First-principles data

orthorhombic intermetallic Sr2NiAuIn4 [Amm2, orthorhombic] | r²SCAN | interband part of Im ε(ω) at a photon energy of 0.5 eV: 47 | interband part of Im ε(ω) at a photon energy of 0.75 eV: 37 | interband part of Im ε(ω) at a photon energy of 1 eV: 29 | interband part of Im ε(ω) at a photon energy of 1.25 eV: 25 | interband part of Im ε(ω) at a photon energy of 1.5 eV: 20 | interband part of Im ε(ω) at a photon energy of 2 eV: 19
orthorhombic ordered Sr0.5Ca0.5PtGa2 [Amm2, orthorhombic] | r²SCAN | interband part of Im ε(ω) at a photon energy of 3 eV: 10 | interband part of Im ε(ω) at a photon energy of 5 eV: 5.6
cubic calcium yttrium boride CaYB12 [Fm-3m, cubic] | r²SCAN | interband part of Im ε(ω) at a photon energy of 0.5 eV: 16 | interband part of Im ε(ω) at a photon energy of 0.75 eV: 15 | interband part of Im ε(ω) at a photon energy of 1 eV: 4.0 | interband part of Im ε(ω) at a photon energy of 1.25 eV: 1.7 | interband part of Im ε(ω) at a photon energy of 1.5 eV: 1.0 | interband part of Im ε(ω) at a photon energy of 2 eV: 0.78
Nb14RhPt [Cmmm] | r²SCAN | interband part of Im ε(ω) at a photon energy of 3 eV: 18 | interband part of Im ε(ω) at a photon energy of 5 eV: 16
orthorhombic copper gold germanide Cu4AuGe [Imma, orthorhombic] | r²SCAN | interband part of Im ε(ω) at a photon energy of 3 eV: 9.4 | interband part of Im ε(ω) at a photon energy of 5 eV: 6.4
trigonal intermetallic Y3RhCu2 [P-3m1, trigonal] | r²SCAN | interband part of Im ε(ω) at a photon energy of 3 eV: 8.4 | interband part of Im ε(ω) at a photon energy of 5 eV: 11
orthorhombic rhodium monoboride [Pnma, orthorhombic] | r²SCAN | interband part of Im ε(ω) at a photon energy of 0.5 eV: 9.0 | interband part of Im ε(ω) at a photon energy of 0.75 eV: 21 | interband part of Im ε(ω) at a photon energy of 1 eV: 18 | interband part of Im ε(ω) at a photon energy of 1.25 eV: 30 | interband part of Im ε(ω) at a photon energy of 1.5 eV: 38 | interband part of Im ε(ω) at a photon energy of 2 eV: 33
ScMg2In [Amm2] | r²SCAN | interband part of Im ε(ω) at a photon energy of 3 eV: 14 | interband part of Im ε(ω) at a photon energy of 5 eV: 5.5
tetragonal intermetallic La2Pd3AuSn4 [P-4m2, tetragonal] | r²SCAN | interband part of Im ε(ω) at a photon energy of 3 eV: 10 | interband part of Im ε(ω) at a photon energy of 5 eV: 7.8
hexagonal intermetallic Mg3HfZr [P63mc, hexagonal] | r²SCAN | interband part of Im ε(ω) at a photon energy of 0.5 eV: 126 | interband part of Im ε(ω) at a photon energy of 0.75 eV: 84 | interband part of Im ε(ω) at a photon energy of 1 eV: 55 | interband part of Im ε(ω) at a photon energy of 1.25 eV: 36 | interband part of Im ε(ω) at a photon energy of 1.5 eV: 27 | interband part of Im ε(ω) at a photon energy of 2 eV: 20
NiRh3As2 [Ibam] | r²SCAN | interband part of Im ε(ω) at a photon energy of 3 eV: 17 | interband part of Im ε(ω) at a photon energy of 5 eV: 8.8
rhombohedral intermetallic SrPt4Ga2Al [R-3m, rhombohedral] | r²SCAN | interband part of Im ε(ω) at a photon energy of 0.5 eV: 37 | interband part of Im ε(ω) at a photon energy of 0.75 eV: 58 | interband part of Im ε(ω) at a photon energy of 1 eV: 45 | interband part of Im ε(ω) at a photon energy of 1.25 eV: 16 | interband part of Im ε(ω) at a photon energy of 1.5 eV: 18 | interband part of Im ε(ω) at a photon energy of 2 eV: 17
hexagonal Ta4AlC2P [P-6m2, hexagonal] | r²SCAN | interband part of Im ε(ω) at a photon energy of 0.5 eV: 25 | interband part of Im ε(ω) at a photon energy of 0.75 eV: 42 | interband part of Im ε(ω) at a photon energy of 1 eV: 28 | interband part of Im ε(ω) at a photon energy of 1.25 eV: 21 | interband part of Im ε(ω) at a photon energy of 1.5 eV: 28 | interband part of Im ε(ω) at a photon energy of 2 eV: 18
tetragonal intermetallic Hf2MnGa [P4/mmm, tetragonal] | r²SCAN | interband part of Im ε(ω) at a photon energy of 0.5 eV: 24 | interband part of Im ε(ω) at a photon energy of 0.75 eV: 17 | interband part of Im ε(ω) at a photon energy of 1 eV: 15 | interband part of Im ε(ω) at a photon energy of 1.25 eV: 17 | interband part of Im ε(ω) at a photon energy of 1.5 eV: 23 | interband part of Im ε(ω) at a photon energy of 2 eV: 30
hexagonal intermetallic Mg5Pt [P-62m, hexagonal] | r²SCAN | interband part of Im ε(ω) at a photon energy of 3 eV: 8.2 | interband part of Im ε(ω) at a photon energy of 5 eV: 3.0
hexagonal scandium gold silicide ScAuSi [P-62m, hexagonal] | r²SCAN | interband part of Im ε(ω) at a photon energy of 3 eV: 19 | interband part of Im ε(ω) at a photon energy of 5 eV: 9.6
monoclinic cobalt rhodium iridium oxide CoRh2IrO8 [P2/m, monoclinic] | r2SCAN+U | interband part of Im ε(ω) at a photon energy of 0.5 eV: 33 | interband part of Im ε(ω) at a photon energy of 0.75 eV: 24 | interband part of Im ε(ω) at a photon energy of 1 eV: 19 | interband part of Im ε(ω) at a photon energy of 1.25 eV: 7.7 | interband part of Im ε(ω) at a photon energy of 1.5 eV: 6.5 | interband part of Im ε(ω) at a photon energy of 2 eV: 4.4
monoclinic InSbTe2 [P21/m, monoclinic] | r2SCAN+rVV10 | interband part of Im ε(ω) at a photon energy of 0.5 eV: 57 | interband part of Im ε(ω) at a photon energy of 0.75 eV: 102 | interband part of Im ε(ω) at a photon energy of 1 eV: 116 | interband part of Im ε(ω) at a photon energy of 1.25 eV: 35 | interband part of Im ε(ω) at a photon energy of 1.5 eV: 19 | interband part of Im ε(ω) at a photon energy of 2 eV: 17
rhombohedral intermetallic Mg4CuAu2 [R-3m, rhombohedral] | r²SCAN | interband part of Im ε(ω) at a photon energy of 3 eV: 7.1 | interband part of Im ε(ω) at a photon energy of 5 eV: 3.5
La2Co [Pnma] | r²SCAN | interband part of Im ε(ω) at a photon energy of 3 eV: 16 | interband part of Im ε(ω) at a photon energy of 5 eV: 6.2
orthorhombic intermetallic Y2CoPtAl4 [Amm2, orthorhombic] | r²SCAN | interband part of Im ε(ω) at a photon energy of 3 eV: 11 | interband part of Im ε(ω) at a photon energy of 5 eV: 8.1
tetragonal intermetallic TiPd2Ag [P4/mmm, tetragonal] | r²SCAN | interband part of Im ε(ω) at a photon energy of 3 eV: 29 | interband part of Im ε(ω) at a photon energy of 5 eV: 6.1
cubic intermetallic BaSrMgAl [F-43m, cubic] | r²SCAN | interband part of Im ε(ω) at a photon energy of 0.5 eV: 26 | interband part of Im ε(ω) at a photon energy of 0.75 eV: 40 | interband part of Im ε(ω) at a photon energy of 1 eV: 19 | interband part of Im ε(ω) at a photon energy of 1.25 eV: 18 | interband part of Im ε(ω) at a photon energy of 1.5 eV: 18 | interband part of Im ε(ω) at a photon energy of 2 eV: 20
HfZrPd2 [P4/mmm] | r²SCAN | interband part of Im ε(ω) at a photon energy of 0.5 eV: 52 | interband part of Im ε(ω) at a photon energy of 0.75 eV: 44 | interband part of Im ε(ω) at a photon energy of 1 eV: 21 | interband part of Im ε(ω) at a photon energy of 1.25 eV: 14 | interband part of Im ε(ω) at a photon energy of 1.5 eV: 15 | interband part of Im ε(ω) at a photon energy of 2 eV: 8.5